Calculated properties

Calculations on F$_{6}$LiRhSr in P312 with PBEsol yield a volume of the unit cell of 123.9 Å³ and a number of formula units Z of 1.